compound, symmetry, observed, theory, remark, formation energy [eV per atom]
TlSbSe₂, "Cm, monoclinic", -, r²SCAN+rVV10, -, -0.36
Ir₂PaLu, "Pmc2₁, orthorhombic", -, r²SCAN, -, -0.98
Sb₄As₂Te₃, "P-3m1, trigonal", -, r²SCAN+rVV10, -, -0.04
NiCuGa, P3m1, -, r²SCAN, -, -0.01
ReWB₇, "P-3m1, trigonal", -, r²SCAN, -, -0.27
CdSnSeTe, P3m1, -, PET-OMAD-S (machine-learned potential), -, -0.29
Li2ZrHgCd2, P4/mmm, -, r²SCAN, -, -0.25
GaAg₂Se₂I, "Cc, monoclinic", -, r²SCAN+rVV10, -, -0.37
Hf2RuC, P63/mmc, -, GGA-PBEsol, -, -0.56
Zr₂Hf₄C₅N, "Pm, monoclinic", -, GGA-PBEsol, -, -1.20
NH₃F, "R-3m, rhombohedral", -, r²SCAN+D3, -, -0.88
Au3Ag3Ga2, P-6m2, -, DFT-LDA, doubtful: it includes the strain energy of another functional's geometry, -0.06
PtGaAl, F-43m, -, GGA-PBE, -, -0.73
InPd₂Au, "P-3m1, trigonal", -, r²SCAN, -, -0.25
TiTaC₂, "R3m, rhombohedral", -, optB88-vdW, doubtful: it includes the strain energy of another functional's geometry, -0.32
BiY₄As₃, "Pm-3m, cubic", -, PET-OMAD-S (machine-learned potential), -, -1.37
AuAgNa₄, "P4/mcc, tetragonal", -, r²SCAN, -, -0.15
Sb₂S₃, "Cm, monoclinic", Sb2S3 (amorphous): formation enthalpy -147 kJ/mol (298 K), HSE06+D3, -, -0.20
MoCrCN, "P-6m2, hexagonal", -, PET-OMat-S (machine-learned potential), -, -0.27
Cs2TiOF4, Pna21, -, r²SCAN+rVV10, -, -3.41
BaBi2O4, Cmme, -, r²SCAN, -, -1.78
Sn₂SeBr₂, "P-3m1, trigonal", -, r²SCAN+rVV10, -, -0.63
GaCsSbBr₇, "P2₁/m, monoclinic", -, r²SCAN+rVV10, -, -1.11
NbRbSeS₂, "Cc, monoclinic", -, r²SCAN+rVV10, -, -1.23
ReMoS₄, "Cm, monoclinic", -, DFT-LDA, -, -0.84
orthorhombic YFeO3, Pnma, -, r²SCAN+U, -, -2.87
NbCoB2, Pnma, -, r²SCAN, -, -0.60
Sn₂Cs, "P6₃/mmc, hexagonal", -, r²SCAN, -, -0.26
Be₂K₂TeS₄, "Cmcm, orthorhombic", -, r²SCAN+rVV10, -, -1.02
MgNaSb, "P4/nmm, tetragonal", -, r²SCAN, -, -0.66
FeLaBaO₄, "I4mm, tetragonal", -, r²SCAN, -, -2.80
TcVB₂, "Pmc2₁, orthorhombic", -, r²SCAN, -, -0.66